Dy5ZrS8 (space group Immm, no. 71), wavelength: 555, thickness: 200 by GGA-PBEsol => redness a* -1, yellowness b* -21, chroma C* 21, share of sunlight that a flat surface absorbs 62 %, transmittance of daylight through a film 200 nm thick 17 %, width of the hyperbolic range of photon energy 0.00 eV
Li4OsO5 (space group C2/c, no. 15) by r²SCAN => energy given off on taking up O2 2.11 eV per molecule, energy given off on taking up CO2 1.64 eV per molecule, mass that the first step takes up as O2 2.7 %, mass that the first step takes up as CO2 7.4 %